Calculated properties

| Compound | Space group | Method | a-axis plasma energy [eV] | Plasma energy along the c axis [eV] |
|---|---|---|---|---|
| DyZn5 | P6/mmm | r2SCAN meta-GGA | 5.0 | 5.8 |